Computed values

When cubic chromium(III) hydride (CrH3) (#221) is calculated with rMS-RPBEl, the cell volume is 21.27 Å³ and the number of formula units Z is 1.
We ran SevenNet-0 (machine-learned potential) on orthorhombic Mo2TiHfSi4 (#25) (remark: doubtful: it relaxed to a cell whose proportions differ from the given one's by over 8%) and found that its volume of the unit cell (8 atoms) is 130.3 Å³.
When La7Ga16TaO36 (P1) is calculated with r²SCAN, the conventional cell volume (60 atoms) is 771.0 Å³.
When tetragonal Ag2Mn (#129) is calculated with r²SCAN, the unit cell volume is 99.60 Å³ and the number of atoms in the cell is 6.